Calculated properties

Ca2LuF7 [Cmme, no. 67] was studied in DFT (r2SCAN), where its ρ equals 4.94 g/cm³, its formation energy ΔEcp relative to the most competing phases equals 66 meV atom⁻¹ and its cohesive energy equals 5.70 eV/atom.
Zr4Ir7Sn6 [Im-3m] was studied in DFT (PBE), where its ρ equals 12.60 g/cm³, its cohesive energy equals 6.10 eV/atom and its N(EF) equals 0.32 per eV per atom.
Sm(OH)2Br [P2_1/m, no. 11] was studied in vdW-DF-cx, where its ρ equals 5.73 g/cm³ and its formation energy ΔEcp relative to the most competing phases equals -41 meV atom⁻¹.
Within r2SCAN+U, K2MnMo2O8 [P1] is found to have a ρ of 3.37 g/cm³ and a formation energy ΔEcp relative to the most competing phases of 45 meV atom⁻¹.
Within DFT (r2SCAN), Ba(SCN)2 [C2/c] is found to have a ρ of 2.75 g/cm³, a formation energy ΔEcp relative to the most competing phases of 135 meV atom⁻¹ and a cohesive energy of 5.27 eV/atom.
Li2RhAu [Pmm2, no. 25] (NSP calculation) was studied in DFT (r2SCAN), where its ρ equals 9.25 g/cm³, its cohesive energy equals 3.28 eV/atom and its N(EF) equals 0.446 per eV per atom.
LiMnRuO4 [Imma, no. 74] was studied in r2SCAN+U, where its ρ equals 5.05 g/cm³, its formation energy ΔEcp relative to the most competing phases equals 88 meV atom⁻¹ and its N(EF) equals 0.13 per eV per atom.
CaPd2Sn [Fm-3m, no. 225] was studied in DFT (r2SCAN), where its ρ equals 8.12 g/cm³, its formation energy ΔEcp relative to the most competing phases equals 64 meV atom⁻¹, its cohesive energy equals 4.09 eV/atom and its N(EF) equals 0.44 per eV per atom.